Mg2TiAu3 in P4/mmm by MACE-MPA-0 (machine-learned potential) => volume of the conventional unit cell 106.8 Å³, number of formula units Z 1